## CaEuCu2Sb2 (P-3m1)
r²SCAN results
unit cell volume: 144.1 Å³
number of formula units Z: 1

## Lu(TeO3)Br (Pnma)
r²SCAN results
cell volume V (Z = 4): 469.7 Å³

## TaNb5B8 (C2)
PET-MAD-S 1.6 (machine-learned potential) results
cell volume: 293.7 Å³
number of atoms in the cell: 28
volume per atom: 10.49 Å³

## Cs2SrSn2S4 (C2/m)
r²SCAN results
volume of the conventional unit cell (Z = 2): 586.2 Å³

## CrI2 (Cmc21)
r2SCAN+U+rVV10 results
unit cell volume (Z = 4): 404.3 Å³

## Zr6Cr (R-3)
r²SCAN results
unit-cell volume (hexagonal axes): 450.5 Å³
number of atoms in the cell: 21

## BaSrZr2Nb2Ge2O2 (P4/nmm)
r²SCAN results
cell volume V (20 atoms): 381.4 Å³

## GeSi2O6 (C2)
GGA-PBEsol results
unit cell volume (18 atoms): 235.5 Å³
volume per atom: 13.08 Å³

## BaGa2GeTe6 (P1)
r2SCAN+rVV10 results
volume of the conventional unit cell: 335.2 Å³
number of formula units Z: 1

## Fe2Hf5O13 (C2/m)
GGA-PBE results
unit cell volume: 555.2 Å³
number of formula units Z: 2

## Ag2In2TeS3 (C2)
PET-MAD-S 1.6 (machine-learned potential) results
cell volume: 425.5 Å³
number of formula units Z: 2

## WRu (Imma)
GGA-PBE results
unit-cell volume: 240.7 Å³
number of atoms in the cell: 16

## TaW3C2 (P6_3/mmc)
GGA-PBEsol results
volume of the conventional unit cell (12 atoms): 153.1 Å³

## Ti2IrPdSi4 (Pm)
r²SCAN results
unit cell volume: 116.2 Å³
number of atoms in the cell: 8
volume per atom: 14.53 Å³

## 1T-GeTe2
r2SCAN+rVV10 results
unit cell volume: 85.05 Å³
number of atoms in the cell: 3

## Mn2Ni4AlSi (P4/mmm)
r²SCAN results
volume of the conventional unit cell: 93.36 Å³
number of formula units Z: 1

## NbB (I41/amd)
HSE results
volume of the conventional unit cell (Z = 8): 180.2 Å³

## Ga4Se7S (P1)
r²SCAN results
cell volume V: 310.6 Å³
number of formula units Z: 1

## BaSrAg4Se4 (P4/mmm)
HSEsol results
conventional cell volume: 234.3 Å³
number of formula units Z: 1

## BeW3N6 (R3m)
r²SCAN results
unit cell volume (hexagonal axes, 30 atoms): 279.0 Å³

## C2H4Sb4 (P21/c)
r2SCAN+D3(BJ) results
volume of the unit cell: 715.2 Å³
number of atoms in the cell: 40

## Er2OsAl4Si2 (I4/mmm)
r²SCAN results
volume of the conventional unit cell (18 atoms): 334.8 Å³
volume per atom: 18.60 Å³

## lithium niobite (LiNbO2)
PET-MAD-S 1.6+D3(BJ) (machine-learned potential) results
conventional cell volume: 74.98 Å³
number of formula units Z: 2
volume per atom: 9.373 Å³

## cotunnite (PbCl2) (Pnma)
RPBE results
conventional cell volume (Z = 4): 500.0 Å³

## LaAgO2 (R-3m)
r²SCAN results
unit cell volume (hexagonal axes): 232.5 Å³
number of atoms in the cell: 12

## Ba2ZnSe3 (Pnma)
r2SCAN+rVV10 results
conventional cell volume: 709.2 Å³
number of formula units Z: 4

## Sr2AuZnN (P2_1/m)
r²SCAN results
unit cell volume: 233.6 Å³
number of formula units Z: 2

## K5CuSb2 (R-3m)
GGA-PBE results
volume of the conventional unit cell (hexagonal axes, 24 atoms): 886.3 Å³

## antifluorite K2S
GGA-PBE results
conventional cell volume: 416.4 Å³
number of atoms in the cell: 12

## Na2CdSnSe4 (I-4)
r²SCAN results
unit cell volume: 488.9 Å³
number of atoms in the cell: 16
volume per atom: 30.56 Å³

## Cu2ZrSn (P6_3/mmc)
GGA-PBEsol results
unit cell volume (Z = 2): 131.8 Å³

## Mn2FeMoO6 (R3)
r²SCAN results
remark: doubtful
conventional cell volume (hexagonal axes, Z = 3): 313.3 Å³